Computed values

compound	symmetry	functional	result
wurtzite ZnO	P63mc	the study of doping limits (r2SCAN, against HSE06's band edges)	p-type doping limit above the valence-band top 0.02 eV; n-type doping limit below the conduction-band bottom -1.87 eV
monoclinic LiGeSbTe$_{3}$	P2$_{1}$/m	the study of doping limits (r2SCAN, against HSE06's band edges)	p-type doping limit above the valence-band top 0.30 eV; n-type doping limit below the conduction-band bottom 0.918 eV
hexagonal BaGeTeO$_{6}$	P$\bar{6}$c2	the study of doping limits (r2SCAN, against HSE06's band edges)	p-type doping limit above the valence-band top 1.82 eV
orthorhombic Al$_{2}$CTe	Pna2$_{1}$	the study of doping limits (r2SCAN, against HSE06's band edges)	p-type doping limit above the valence-band top 0.33 eV; n-type doping limit below the conduction-band bottom -0.74 eV
α-platinum dioxide	P$\bar{3}$m1	the study of doping limits (r2SCAN+rVV10, against HSE06's band edges)	p-type doping limit above the valence-band top -0.68 eV; n-type doping limit below the conduction-band bottom -0.34 eV